crystal & space group & functional & DOS(EF) [per eV per atom] \\
\hline
Pd6Ga2B & Fm-3m & DFT-r2SCAN & 0.40 \\
intermetallic In₇Ga₃ & P1̄ & DFT-r2SCAN & 0.36 \\